DFT results

C9H14O6 [P21] by r2SCAN+rVV10 → average volume of carbon atoms by Bader partitioning 6.6 Å³, average volume of hydrogen atoms by Bader partitioning 4.8 Å³, average volume of oxygen atoms by Bader partitioning 15.7 Å³
gamma-Ta2Ba4O9 [P63/m] by r2SCAN meta-GGA → average volume of barium atoms by Bader partitioning 25.4 Å³, average volume of tantalum atoms by Bader partitioning 9.4 Å³, average volume of oxygen atoms by Bader partitioning 16.2 Å³